First-principles data

crystal	space group	method	ΔH$_{f}$ [eV atom⁻¹]	lab value
orthorhombic Pb$_{2}$O$_{3}$ (lead sesquioxide)	Pnma, #62	DFT-r2SCAN	-1.05	Pb2O3 (P21/c): formation enthalpy = -491.7 kJ/mol (298 K)
Cs2BiTe3	Cmcm	r2SCAN+rVV10	-0.77	-
monoclinic C$_{10}$H$_{8}$CdN$_{2}$O$_{2}$S$_{2}$	P2$_{1}$/c, #14	r2SCAN+rVV10	-0.07	-
monoclinic Cs$_{2}$SeS$_{4}$	C2/m, #12	r2SCAN+rVV10	-0.74	-